Fm-3m ZrB12(111) on Fd-3m NdMg2(111) | r²SCAN+rVV10 | shortest distance across 2.35 Å
PtSe2 (0001)/BaMg2P2 (0001) interface | r²SCAN+rVV10 | shortest distance across 2.82 Å | interface dipole 0.910 eV
P-3m1 TiSe2(0001) on Fm-3m AgCl(110), fit 2 | r²SCAN+rVV10 | shortest distance across 2.62 Å | interface dipole -0.693 eV
Pnma PdGe(101) on F-43m AlSb(100) | r²SCAN+rVV10 | shortest distance across 2.46 Å
P41212 SiO2(100) on Fm-3m CsF(100) | r²SCAN+rVV10 | shortest distance across 1.61 Å
hexagonal Co (0001)/AgYTe2 (101) interface | r²SCAN+rVV10 | shortest distance across 2.58 Å | interface dipole 0.334 eV
P63/mcm Sc5Si3(0001) on P-421m BaS3(101) | r²SCAN+rVV10 | shortest distance across 2.35 Å | interface dipole -1.12 eV
NbGa3 (001)/PtO2 (100) interface | r²SCAN+rVV10 | shortest distance across 1.92 Å | interface dipole -2.57 eV
Cu2O (110)/Sc2Te3 (001) interface | r²SCAN+rVV10 | shortest distance across 2.00 Å
Ti2AlN (0001)/ScAl3C3 (0001) interface | r²SCAN+rVV10 | shortest distance across 2.85 Å | interface dipole 2.54 eV
MgPd (110)/cubic ZnS (110) interface | r²SCAN+rVV10 | shortest distance across 2.48 Å | interface dipole -0.31 eV
P-6m2 WC(10-10) on F-43m GaAs(100) | r²SCAN+rVV10 | shortest distance across 2.04 Å | interface dipole -0.151 eV
Fm-3m Au(111) on R-3m SmSI(0001) | r²SCAN+rVV10 | shortest distance across 3.18 Å | interface dipole 0.964 eV
ZrGe2 (010)/YOF (0001) interface | r²SCAN+rVV10 | shortest distance across 2.30 Å | interface dipole 0.97 eV
AuZn (110)/AlSb (110) interface | r²SCAN+rVV10 | shortest distance across 2.52 Å | interface dipole 0.517 eV
NbAs (101)/AlN (10-10) interface | r²SCAN+rVV10 | shortest distance across 1.95 Å | interface dipole 0.621 eV
P-421c Pd4S(001) on I4/mmm Sr2ZnN2(110) | r²SCAN+rVV10 | shortest distance across 2.06 Å | interface dipole 2.07 eV
Nb3B2 (100)/KH (100) interface | r²SCAN+rVV10 | shortest distance across 2.00 Å | interface dipole 3.33 eV
PrCd (110)/Sb2S3 (100) interface | r²SCAN+rVV10 | shortest distance across 2.67 Å | interface dipole -0.856 eV
fcc Co (111)/cubic CdSe (110) interface, lattice match 2 | r²SCAN+rVV10 | shortest distance across 2.40 Å | interface dipole 0.752 eV
trigonal SiO2 (01-11)/InBr (010) interface | r²SCAN+rVV10 | shortest distance across 2.08 Å
HfTe2 (0001)/CdBr2 (0001) [4H polytype] interface | r²SCAN+rVV10 | shortest distance across 3.99 Å | interface dipole 0.0559 eV
ThTe (110)/InN (10-10) interface | r²SCAN+rVV10 | shortest distance across 2.22 Å | interface dipole -1.53 eV
CuAl2 (110)/AlAs (110) interface | r²SCAN+rVV10 | shortest distance across 2.39 Å | interface dipole -0.205 eV
P4/mmm TiAl(101) on R-3m GeSb2Te4(0001) | r²SCAN+rVV10 | shortest distance across 2.69 Å
ZrGe (110)/SiGe (110) interface | r²SCAN+rVV10 | shortest distance across 2.32 Å | interface dipole -0.82 eV
Ti (10-10)/Si2CN4 (100) interface | r²SCAN+rVV10 | shortest distance across 2.05 Å | interface dipole -0.74 eV
P63/mmc Os(0001) on R-3m LaSb5O12(10-14) | r²SCAN+rVV10 | shortest distance across 1.94 Å
Cmcm BaPd(010) on I-42m NiSi3P4(101) | r²SCAN+rVV10 | shortest distance across 2.35 Å | interface dipole -3.29 eV
P-3m1 Ta2C(10-10) on C2/c Bi2Ti4O11(100) | r²SCAN+rVV10 | shortest distance across 1.98 Å | interface dipole 0.40 eV
TbHg (100)/CdO (100) interface | r²SCAN+rVV10 | shortest distance across 2.12 Å | interface dipole -0.220 eV
Nb2AlC (10-10)/CaCrO4 (100) interface | r²SCAN+rVV10 | shortest distance across 1.78 Å | interface dipole -1.11 eV